Computed values

| Compound | Symmetry | Theory | Result |
|---|---|---|---|
| Al5Sb3Te3 | Pmm2 | HSE06 | computed lowest direct bandgap 1.59 eV |
| Rb2Sc2US6 | C2/m | HSE06 | computed lowest direct bandgap 2.65 eV |
| SrMnSbF | P4/nmm | HSE06 | computed lowest direct bandgap 1.56 eV; computed E_g^SOC 1.37 eV |
| Cs3BS3 | R-3c | r2SCAN0 | computed lowest direct bandgap 4.04 eV; computed E_g^SOC 4.03 eV; mass density 3.23 g/cm^3; ΔE vs. competing phases 38 meV per atom |